Simulation summary

Ni7ZnAs2 (I4/mmm); r2SCAN; formation energy: -0.17 eV/atom
copper germanium sulfide (Imm2, no. 44); HSE06; formation energy: -0.43 eV/atom [experiment: Cu2GeS3 (Cc): formation enthalpy -213.7 kJ/mol (298 K, EMF)]
Zn$_{6}$TiY$_{5}$ (Immm, no. 71); MACE-MPA-0 (machine-learned potential); formation energy: -0.29 eV/atom
Sn$_{4}$AgNi$_{2}$ (R$\bar{3}$m, no. 166); r2SCAN; formation energy: -0.11 eV/atom
Rh$_{3}$YO$_{6}$ (C2/m, no. 12); r2SCAN; formation energy: -1.61 eV/atom
Sr2AuGa4Ge3 (P-4m2); r2SCAN; formation energy: -0.43 eV/atom
La10GaSi5 (C2); r2SCAN; formation energy: -0.66 eV/atom
Tc$_{2}$Nb$_{2}$Ba$_{3}$O$_{12}$ (Pn$\bar{3}$m, no. 224); HSE06; formation energy: -2.55 eV/atom
CuWSi$_{2}$ (P2$_{1}$, no. 4); r2SCAN; formation energy: 0.01 eV/atom
Al$_{4}$ScY (F$\bar{4}$3m, no. 216); WC; formation energy: -0.52 eV/atom
Lu$_{3}$PBi$_{2}$ (P$\bar{3}$m1, no. 164); vdW-DF (remark: doubtful: it includes the strain energy of another functional's geometry); formation energy: -0.94 eV/atom
Y$_{8}$As$_{3}$TeSe$_{4}$ (R$\bar{3}$m, no. 166); r2SCAN+rVV10; formation energy: -1.95 eV/atom
RhZr$_{3}$Hf$_{3}$Sb$_{2}$ (P$\bar{6}$2m, no. 189); PBEsol; formation energy: -0.69 eV/atom
IrRuV$_{2}$ (Amm2, no. 38); r2SCAN; formation energy: -0.45 eV/atom
In$_{3}$Ag$_{5}$ (C2/m, no. 12); PBEsol (remark: doubtful: the cells may differ in a second way, such as a distortion that only some of them made, so their differences needn't come from the stated change); formation energy: -0.04 eV/atom
Sn$_{2}$Ca$_{6}$NSe (Fm$\bar{3}$m, no. 225); r2SCAN+rVV10; formation energy: -1.14 eV/atom